DFT results

## Ce6MgS12 (space group R-3)
r2SCAN+rVV10 results
unit-cell volume (hexagonal axes, Z = 3): 1408 Å³
volume per atom: 24.71 Å³

## Cu1 Hf4 P2 Pd1 (space group Pm)
DFT (r2SCAN) results
unit-cell volume (Z = 1): 136.3 Å³

## N2H8AtCl (space group F-43m)
r2SCAN+D4 results
unit-cell volume: 575.8 Å³
number of formula units Z: 4

## Bi2 Ni1 O5 (space group Pbam)
r2SCAN+U+rVV10 results
unit-cell volume (32 atoms): 425.0 Å³

## Ge1 Ni3 (space group I4/mmm)
DFT-PBEsol results
unit-cell volume (Z = 2): 87.72 Å³
volume per atom: 10.96 Å³

## Co2Pd2SiGe (space group Pm)
DFT-PBE results
unit-cell volume: 158.0 Å³
number of formula units Z: 2

## Au2 Ga1 Mg1 Zn1 (space group P3m1)
BEEF-vdW results
unit-cell volume: 98.04 Å³
number of atoms in the cell: 5

## Ga3 Ti5 (space group I4/mcm)
DFT (r2SCAN) results
unit-cell volume: 518.2 Å³
number of atoms in the cell: 32
volume per atom: 16.19 Å³